Computed values

Within PBEsol+DMFT, Ni3Pd3InSn in Pm, no. 6 is found to have a coefficient of the T-linear term in the electronic heat capacity of 14.176 mJ/(mol K²).
ZrPd4Au7 in P-1 was studied in r2SCAN, where its formation energy relative to the convex hull equals 45 meV/atom, its E_coh equals 4.12 eV/atom, its DOS at the Fermi level equals 0.36 per eV per atom, its Sommerfeld parameter γ from the bare DOS at EF equals 10.3 mJ/(mol K²), its calculated density equals 15.57 g/cc and its ΔEf with SOC equals -0.295 eV/atom.
CoCr3Te8 in C2/m, no. 12 was studied in r2SCAN+rVV10, where its formation energy relative to the convex hull equals 47 meV/atom, its E_coh equals 3.31 eV/atom, its DOS at the Fermi level equals 0.48 per eV per atom, its Sommerfeld parameter γ from the bare DOS at EF equals 13.6 mJ/(mol K²), its calculated density equals 6.79 g/cc and its ΔEf with SOC equals -0.293 eV/atom.
cotunnite-type manganese(II) fluoride (MnF2) in Pnma, no. 62 was studied in r2SCAN+U, where its S_vib at 50 K equals 4.8 J/(mol K), its S_vib at 100 K equals 19.2 J/(mol K), its S_vib at 200 K equals 50.7 J/(mol K), its S_vib at 298 K equals 75.3 J/(mol K), its S_vib at 600 K equals 124.2 J/(mol K) and its S_vib at 1000 K equals 161.7 J/(mol K). When MnF2 (rutile, P42/mnm) is measured, the standard entropy is 22.05 cal/(mol K) (298 K).
Within r2SCAN, K2SrAcO4 in P2/m, no. 10 is found to have a formation energy relative to the convex hull of 70 meV/atom, an E_coh of 4.65 eV/atom, a DOS at the Fermi level of 0.47 per eV per atom, a Sommerfeld parameter γ from the bare DOS at EF of 8.80 mJ/(mol K²), a calculated density of 4.94 g/cc and a ΔEf with SOC of -2.373 eV/atom.
ErNi4B in P6/mmm, no. 191 was studied in r2SCAN, where its formation energy relative to the convex hull equals 0.0 meV/atom, its DOS at the Fermi level equals 0.37 per eV per atom, its Sommerfeld parameter γ from the bare DOS at EF equals 5.28 mJ/(mol K²) and its calculated density equals 9.57 g/cc.
Within r2SCAN, Sc6Se2S3 in C2/m, no. 12 is found to have a formation energy relative to the convex hull of 53 meV/atom, an E_coh of 5.26 eV/atom, a DOS at the Fermi level of 0.47 per eV per atom, a Sommerfeld parameter γ from the bare DOS at EF of 12.1 mJ/(mol K²) and a calculated density of 3.99 g/cc.
Ba2CaZn3 in Cmmm, no. 65 was studied in r2SCAN, where its formation energy relative to the convex hull equals 75 meV/atom, its E_coh equals 1.92 eV/atom, its DOS at the Fermi level equals 0.71 per eV per atom, its Sommerfeld parameter γ from the bare DOS at EF equals 10.08 mJ/(mol K²) and its calculated density equals 4.63 g/cc.
Within r2SCAN, Sc6MgSb2 in P-62m, no. 189 is found to have a formation energy relative to the convex hull of 102 meV/atom, an E_coh of 3.95 eV/atom, a DOS at the Fermi level of 0.74 per eV per atom, a Sommerfeld parameter γ from the bare DOS at EF of 15.75 mJ/(mol K²), a calculated density of 4.19 g/cc and a ΔEf with SOC of -0.506 eV/atom.
Mg11Ni4Sn9 in Cmmm, no. 65 was studied in r2SCAN, where its formation energy relative to the convex hull equals 103 meV/atom, its E_coh equals 2.93 eV/atom, its DOS at the Fermi level equals 0.38 per eV per atom, its Sommerfeld parameter γ from the bare DOS at EF equals 21.6 mJ/(mol K²), its calculated density equals 5.35 g/cc and its ΔEf with SOC equals -0.148 eV/atom.
Fe2Pt8Al in C2/m, no. 12 was studied in r2SCAN, where its formation energy relative to the convex hull equals 69 meV/atom, its E_coh equals 5.70 eV/atom, its DOS at the Fermi level equals 0.66 per eV per atom, its Sommerfeld parameter γ from the bare DOS at EF equals 17.1 mJ/(mol K²), its calculated density equals 17.45 g/cc and its ΔEf with SOC equals -0.374 eV/atom.
RuSi in Pnma (on the lattice of PtSi) was studied in PBEsol+DMFT, where its coefficient of the T-linear term in the electronic heat capacity equals 5.080 mJ/(mol K²).